First-principles data

Ag2GeHgSeTe3 (Cm, #8), free holes by r2SCAN + SOC (remark: The undoped crystal's own electrons and holes change the coefficient by 10 μV/K or more up to 10¹⁸ per cm³ at 300 K, up to 10¹⁹ at 600 K and up to 10²⁰ at 900 K, and the second set's often at heavier doping and lower temperature too. Those values, of which some even have their sign reversed, hang on the gap, and on giving electrons and holes the same relaxation time. r2SCAN usually makes a gap too narrow. HSE06 gives these bands a gap of 0.38 eV) → Seebeck coefficient at 300 K and a carrier concentration of 1e+18 cm⁻³ 107 μV/K, Seebeck coefficient at 300 K and a carrier concentration of 1e+19 cm⁻³ 167 μV/K, Seebeck coefficient at 300 K and a carrier concentration of 1e+20 cm⁻³ 86 μV/K, Seebeck coefficient at 300 K and a carrier concentration of 1e+21 cm⁻³ 46 μV/K
In4PbSr3 (Cmcm, #63), CB electrons by HSE06 + SOC → Seebeck coefficient at 300 K and a carrier concentration of 1e+18 cm⁻³ 2 μV/K, Seebeck coefficient at 300 K and a carrier concentration of 1e+19 cm⁻³ 2 μV/K, Seebeck coefficient at 300 K and a carrier concentration of 1e+20 cm⁻³ 2 μV/K, Seebeck coefficient at 300 K and a carrier concentration of 1e+21 cm⁻³ -11 μV/K
KAuCl4 (P21/c), electrons by HSE06 + SOC → Seebeck coefficient at 300 K and a carrier concentration of 1e+18 cm⁻³ -525 μV/K, Seebeck coefficient at 300 K and a carrier concentration of 1e+19 cm⁻³ -333 μV/K, Seebeck coefficient at 300 K and a carrier concentration of 1e+20 cm⁻³ -176 μV/K
O2Si (C2221, #20), CB electrons by r2SCAN + SOC → Seebeck coefficient at 300 K and a carrier concentration of 1e+18 cm⁻³ -417 μV/K, Seebeck coefficient at 300 K and a carrier concentration of 1e+19 cm⁻³ -225 μV/K, Seebeck coefficient at 300 K and a carrier concentration of 1e+20 cm⁻³ -75 μV/K
CuInZrS3 (Cmcm), holes by r2SCAN + SOC (remark: The undoped crystal's own electrons and holes change the coefficient by 10 μV/K or more up to 10¹⁸ per cm³ at 600 K and up to 10¹⁹ at 900 K, and the second set's often at heavier doping and lower temperature too. Those values hang on the gap, and on giving electrons and holes the same relaxation time. r2SCAN usually makes a gap too narrow. HSE06 gives these bands a gap of 1.14 eV) → Seebeck coefficient at 300 K and a carrier concentration of 1e+18 cm⁻³ 486 μV/K, Seebeck coefficient at 300 K and a carrier concentration of 1e+19 cm⁻³ 294 μV/K, Seebeck coefficient at 300 K and a carrier concentration of 1e+20 cm⁻³ 125 μV/K, Seebeck coefficient at 300 K and a carrier concentration of 1e+21 cm⁻³ 39 μV/K
Sr3Sc2O6 (I4/mmm), holes by HSE06 + SOC → Seebeck coefficient at 300 K and a carrier concentration of 1e+18 cm⁻³ 559 μV/K, Seebeck coefficient at 300 K and a carrier concentration of 1e+19 cm⁻³ 361 μV/K, Seebeck coefficient at 300 K and a carrier concentration of 1e+20 cm⁻³ 165 μV/K, Seebeck coefficient at 300 K and a carrier concentration of 1e+21 cm⁻³ 50 μV/K
ordered Mg0.5Zn0.5O (Pmc21, #26), free holes by r2SCAN + SOC → Seebeck coefficient at 300 K and a carrier concentration of 1e+18 cm⁻³ 707 μV/K, Seebeck coefficient at 300 K and a carrier concentration of 1e+19 cm⁻³ 509 μV/K, Seebeck coefficient at 300 K and a carrier concentration of 1e+20 cm⁻³ 313 μV/K, Seebeck coefficient at 300 K and a carrier concentration of 1e+21 cm⁻³ 137 μV/K
Ru2As3P (Pm), holes by HSE06 + SOC → Seebeck coefficient at 300 K and a carrier concentration of 1e+18 cm⁻³ 408 μV/K, Seebeck coefficient at 300 K and a carrier concentration of 1e+19 cm⁻³ 223 μV/K, Seebeck coefficient at 300 K and a carrier concentration of 1e+20 cm⁻³ 90 μV/K, Seebeck coefficient at 300 K and a carrier concentration of 1e+21 cm⁻³ 59 μV/K